DFT results

* CsAlPH (space group No. 186): r2SCAN shifted to the HSE06 gap direct-transition absorption onset at α = 1 × 10⁴ cm⁻¹ 3.01 eV, computed onset–gap separation (E$_{onset}$ − E$_{gap}$) 0.45 eV, direct-transition absorption onset at α = 10 × 10⁴ cm⁻¹ 3.74 eV, direct-transition absorption coefficient α(589 nm) 0.00 per μm, ideal solar conversion efficiency of a 0.5 micron thick PV cell without phonon-assisted absorption 3.8 %
* Ag2WTe4O12 (space group C2/c): r2SCAN shifted to the HSE06 gap direct-transition absorption onset at α = 1 × 10⁴ cm⁻¹ 3.90 eV, computed onset–gap separation (E$_{onset}$ − E$_{gap}$) 0.03 eV, direct-transition absorption onset at α = 10 × 10⁴ cm⁻¹ 4.34 eV, direct-transition absorption coefficient α(589 nm) 0.00 per μm, ideal solar conversion efficiency of a 0.5 micron thick PV cell without phonon-assisted absorption 0.1 %
* Li$_{4}$CoPdO$_{6}$ (space group No. 5): r2SCAN+U shifted to the HSE06 gap direct-transition absorption onset at α = 1 × 10⁴ cm⁻¹ 2.90 eV, computed onset–gap separation (E$_{onset}$ − E$_{gap}$) 0.17 eV, direct-transition absorption onset at α = 10 × 10⁴ cm⁻¹ 2.97 eV, direct-transition absorption coefficient α(589 nm) 0.00 per μm, ideal solar conversion efficiency of a 0.5 micron thick PV cell without phonon-assisted absorption 5.8 %
* BeAl$_{2}$S$_{4}$ (space group No. 82): r2SCAN shifted to the HSE06 gap direct-transition absorption onset at α = 1 × 10⁴ cm⁻¹ 4.53 eV, computed onset–gap separation (E$_{onset}$ − E$_{gap}$) 0.60 eV, direct-transition absorption onset at α = 10 × 10⁴ cm⁻¹ 5.45 eV, direct-transition absorption coefficient α(589 nm) 0.00 per μm, ideal solar conversion efficiency of a 0.5 micron thick PV cell without phonon-assisted absorption 0.0 %
* Cs$_{3}$Rb$_{3}$Zn$_{2}$O$_{5}$ (space group No. 8): r2SCAN shifted to the HSE06 gap direct-transition absorption onset at α = 1 × 10⁴ cm⁻¹ 3.09 eV, computed onset–gap separation (E$_{onset}$ − E$_{gap}$) 0.13 eV, direct-transition absorption onset at α = 10 × 10⁴ cm⁻¹ 4.11 eV, direct-transition absorption coefficient α(589 nm) 0.00 per μm, ideal solar conversion efficiency of a 0.5 micron thick PV cell without phonon-assisted absorption 3.4 %
* Na$_{4}$Zr$_{2}$Ge$_{3}$O$_{12}$ (space group No. 167): r2SCAN shifted to the HSE06 gap direct-transition absorption onset at α = 1 × 10⁴ cm⁻¹ 6.17 eV, computed onset–gap separation (E$_{onset}$ − E$_{gap}$) 0.58 eV, direct-transition absorption onset at α = 10 × 10⁴ cm⁻¹ 6.65 eV, direct-transition absorption coefficient α(589 nm) 0.00 per μm, ideal solar conversion efficiency of a 0.5 micron thick PV cell without phonon-assisted absorption 0.0 %
* C10H15N5O2 (space group P-1): r2SCAN+rVV10 shifted to the HSE06 gap direct-transition absorption onset at α = 1 × 10⁴ cm⁻¹ 4.06 eV, computed onset–gap separation (E$_{onset}$ − E$_{gap}$) 0.10 eV, direct-transition absorption onset at α = 10 × 10⁴ cm⁻¹ 4.27 eV, direct-transition absorption coefficient α(589 nm) 0.00 per μm, ideal solar conversion efficiency of a 0.5 micron thick PV cell without phonon-assisted absorption 0.0 %
* BaCaVF$_{7}$ (space group No. 14): r2SCAN+U shifted to the HSE06 gap direct-transition absorption onset at α = 1 × 10⁴ cm⁻¹ 6.52 eV, computed onset–gap separation (E$_{onset}$ − E$_{gap}$) 2.83 eV, direct-transition absorption onset at α = 10 × 10⁴ cm⁻¹ 7.89 eV, direct-transition absorption coefficient α(589 nm) 0.00 per μm, ideal solar conversion efficiency of a 0.5 micron thick PV cell without phonon-assisted absorption 0.1 %
* C$_{10}$H$_{12}$FNO$_{3}$ (space group No. 4): r2SCAN+rVV10 shifted to the HSE06 gap direct-transition absorption onset at α = 1 × 10⁴ cm⁻¹ 5.17 eV, computed onset–gap separation (E$_{onset}$ − E$_{gap}$) 0.16 eV, direct-transition absorption onset at α = 10 × 10⁴ cm⁻¹ 5.25 eV, direct-transition absorption coefficient α(589 nm) 0.00 per μm, ideal solar conversion efficiency of a 0.5 micron thick PV cell without phonon-assisted absorption 0.0 %
* ordered Cs$_{0.2}$K$_{0.8}$Cl (space group No. 71): r2SCAN+rVV10 shifted to the HSE06 gap direct-transition absorption onset at α = 1 × 10⁴ cm⁻¹ 6.43 eV, computed onset–gap separation (E$_{onset}$ − E$_{gap}$) 0.13 eV, direct-transition absorption onset at α = 10 × 10⁴ cm⁻¹ 7.20 eV, direct-transition absorption coefficient α(589 nm) 0.00 per μm, ideal solar conversion efficiency of a 0.5 micron thick PV cell without phonon-assisted absorption 0.0 %
* AgAlSi$_{2}$O$_{6}$ (space group No. 15): r2SCAN shifted to the HSE06 gap direct-transition absorption onset at α = 1 × 10⁴ cm⁻¹ 4.94 eV, computed onset–gap separation (E$_{onset}$ − E$_{gap}$) 0.76 eV, direct-transition absorption onset at α = 10 × 10⁴ cm⁻¹ 7.38 eV, direct-transition absorption coefficient α(589 nm) 0.00 per μm, ideal solar conversion efficiency of a 0.5 micron thick PV cell without phonon-assisted absorption 0.0 %
* TaO(AsO4) (space group P4/n): r2SCAN shifted to the HSE06 gap direct-transition absorption onset at α = 1 × 10⁴ cm⁻¹ 5.87 eV, computed onset–gap separation (E$_{onset}$ − E$_{gap}$) 0.49 eV, direct-transition absorption onset at α = 10 × 10⁴ cm⁻¹ 6.28 eV, direct-transition absorption coefficient α(589 nm) 0.00 per μm, ideal solar conversion efficiency of a 0.5 micron thick PV cell without phonon-assisted absorption 0.0 %
* ordered Hf$_{0.5}$Ti$_{0.5}$O$_{2}$ (space group No. 119): r2SCAN shifted to the HSE06 gap direct-transition absorption onset at α = 1 × 10⁴ cm⁻¹ 4.06 eV, computed onset–gap separation (E$_{onset}$ − E$_{gap}$) 0.30 eV, direct-transition absorption onset at α = 10 × 10⁴ cm⁻¹ 4.24 eV, direct-transition absorption coefficient α(589 nm) 0.00 per μm, ideal solar conversion efficiency of a 0.5 micron thick PV cell without phonon-assisted absorption 0.0 %
* NaCaMnCl5 (space group C2/c): r2SCAN+U+rVV10 shifted to the HSE06 gap direct-transition absorption onset at α = 1 × 10⁴ cm⁻¹ 5.86 eV, computed onset–gap separation (E$_{onset}$ − E$_{gap}$) 0.09 eV, direct-transition absorption onset at α = 10 × 10⁴ cm⁻¹ 6.59 eV, direct-transition absorption coefficient α(589 nm) 0.00 per μm, ideal solar conversion efficiency of a 0.5 micron thick PV cell without phonon-assisted absorption 0.0 %
* Cd$_{2}$Ge$_{7}$O$_{16}$ (space group No. 117): r2SCAN shifted to the HSE06 gap direct-transition absorption onset at α = 1 × 10⁴ cm⁻¹ 4.42 eV, computed onset–gap separation (E$_{onset}$ − E$_{gap}$) 0.12 eV, direct-transition absorption onset at α = 10 × 10⁴ cm⁻¹ 5.63 eV, direct-transition absorption coefficient α(589 nm) 0.00 per μm, ideal solar conversion efficiency of a 0.5 micron thick PV cell without phonon-assisted absorption 0.0 %
* C$_{16}$H$_{12}$FIO$_{2}$S (space group No. 2): r2SCAN+rVV10 shifted to the HSE06 gap direct-transition absorption onset at α = 1 × 10⁴ cm⁻¹ 4.23 eV, computed onset–gap separation (E$_{onset}$ − E$_{gap}$) 0.00 eV, direct-transition absorption onset at α = 10 × 10⁴ cm⁻¹ 4.39 eV, direct-transition absorption coefficient α(589 nm) 0.00 per μm, ideal solar conversion efficiency of a 0.5 micron thick PV cell without phonon-assisted absorption 0.0 %